Computed values

[DFT (r2SCAN)] BaCdOS (P63mc): unit cell volume = 191.2 Å³, number of formula units Z = 2
[DFT-PBEsol] Ta3Sn (P63/mmc): unit cell volume = 147.7 Å³, number of atoms in the cell = 8, volume per atom = 18.46 Å³
[DFT (r2SCAN)] Mg3Sc4Al (P4/mmm): cell volume V = 177.4 Å³, number of formula units Z = 1
[PET-MAD-S 1.6 (machine-learned potential)] NaAlAsH (P63mc): cell volume V (Z = 2) = 149.5 Å³
[DFT-PBEsol] CaMnIrO4 (P2/m): volume of the conventional unit cell = 84.50 Å³, number of formula units Z = 1
[rev-vdW-DF2] GaSbTe (Pnma): conventional cell volume (12 atoms) = 371.2 Å³
[DFT (r2SCAN)] ScSbS3 (Pnma): cell volume V = 473.8 Å³, number of atoms in the cell = 20
[r2SCAN+rVV10] CsSnSbTe3 (P3m1): cell volume = 219.5 Å³, number of formula units Z = 1
[DFT-PBEsol] InGaAlSb3 (Imm2): unit cell volume = 369.2 Å³, number of atoms in the cell = 12
[r2SCAN+D3] thulium nickel borocarbide (TmNi2B2C) (I4/mmm): volume of the unit cell (12 atoms) = 124.4 Å³
[DFT (LDA)] CaZn (Pm-3m): conventional cell volume (Z = 1) = 44.11 Å³, volume per atom = 22.05 Å³
[r2SCAN+D3(BJ)] C7H5Br2NO2 (P-1): unit cell volume (Z = 2) = 409.3 Å³, volume per atom = 12.04 Å³